DFT results

| crystal | symmetry | functional | remark | result |
|---|---|---|---|---|
| TiIn₂ | P6/mmm | optB86b-vdW | - | calculated density 7.41 g/cm^3; energy relative to competing phases 237 meV atom⁻¹; total DOS at the Fermi energy 0.73 per eV per atom |
| As₈Se₈₆S₆ glass (at.%) | - | r2SCAN+rVV10 | a learned potential made the glass | mass density (ρ) 4.133 g/cm^3; Young's modulus 12.448 GPa; average CN 2.083; average bond length d_avg 2.358 Å; E_form 0.076 eV/atom |
| Ge₁₅As₅Sb₇Se₇₃ glass (at.%) | - | r2SCAN+rVV10 | a learned potential made the glass | mass density (ρ) 4.429 g/cm^3; Young's modulus 14.497 GPa; average CN 2.447; average bond length d_avg 2.430 Å; E_form -0.109 eV/atom |
| NaLi₂V₃O₆ | Cm | r2SCAN meta-GGA | - | calculated density 4.572 g/cm^3; nearest-neighbor distance averaged over all atoms 2.004 Å; lattice parameter a 4.745 Å; b 8.218 Å; lattice parameter c 5.552 Å; β (conventional cell) 106.5 ° |
| Au₃Mg₄ | I4/mmm | r2SCAN meta-GGA | - | calculated density 9.103 g/cm^3; nearest-neighbor distance averaged over all atoms 2.791 Å; lattice parameter a 3.365 Å; lattice parameter c 22.17 Å; average of the 12 shortest interatomic distances from the Mg site 3.005 Å |
| SiO₂–SrO–Y₂O₃ glass (79.1 mol% SiO₂, 13.9 mol% SrO, 7 mol% Y₂O₃) | - | r2SCAN+rVV10 | a learned potential made the glass | mass density (ρ) 3.029 g/cm^3; Young's modulus 67.2 GPa; average coordination number of the cations 4.64; average bond length d_avg 1.929 Å; E_form -3.15 eV/atom |
| Nb₃SnTe₆ | P6₃22 | r2SCAN meta-GGA | - | calculated density 6.556 g/cm^3; nearest-neighbor distance averaged over all atoms 2.834 Å; lattice parameter a 6.512 Å; lattice parameter c 16.05 Å; average of the 3 shortest interatomic distances from the Te site 2.809 Å |
| Zr₃Fe₃GaGe₂ | P6̄2m | r2SCAN meta-GGA | - | calculated density 7.40 g/cm^3 |